a fit to the RPA's screening (on r²SCAN's bands) predicts that chalcopyrite AlCuTe2 has an inverse screening length of 1.17 Å⁻¹.